Crystal; Symmetry; System; Theory; Remark; Result
BaIn2P2; P21/m; -; HSE06 + spin-orbit coupling; -; "intrinsic thermopower along the most conductive direction at 600 K -624 μV/K; intrinsic thermopower along the most conductive direction at 900 K -444 μV/K; S (undoped, second-best conducting axis, 600 K) -14 μV/K; S (undoped, second-best conducting axis, 900 K) 142 μV/K; thermoelectric power of the undoped crystal along its least conducting principal axis at 600 K 753 μV/K; thermoelectric power of the undoped crystal along its least conducting principal axis at 900 K 524 μV/K"
Mg3ZnO4; Cmmm; point defect V_Zn; r²SCAN with HSE06 band edges; -; "ε(1-/2-) − E_v 1.36 eV; E_c − ε(1-/2-) 3.92 eV"
C4H12CaO10; P-1; conduction electrons; HSE06 + spin-orbit coupling; The electrons are so heavy that they may hop rather than move in bands, which the calculation assumes; "absolute Seebeck coefficient S(T = 900 K) at doping level N = 1e+18 cm⁻³ -772 μV/K; absolute Seebeck coefficient S(T = 900 K) at doping level N = 1e+19 cm⁻³ -573 μV/K; absolute Seebeck coefficient S(T = 900 K) at doping level N = 1e+20 cm⁻³ -375 μV/K; absolute Seebeck coefficient S(T = 900 K) at doping level N = 1e+21 cm⁻³ -174 μV/K"
ScSbO4; Cmmm; -; r2SCAN; -; "m_e*[100] 0.32 m_e; electron effective mass along the c axis 0.33 m_e; electron effective mass along [010] 0.57 m_e"
LaRuSi; P4/nmm; -; MN12-SX; -; calculated band gap E_g 0.00 eV
MgNi2H4; Cmcm; -; PBEsol; -; incompressibility 123 GPa
K2SnNbO6; Fm-3m; -; PET-OMAD-S (machine-learned potential); -; incompressibility 150 GPa
AlBNSb; Pmm2; -; HSE06; -; average volume per atom 14.3 A^3/atom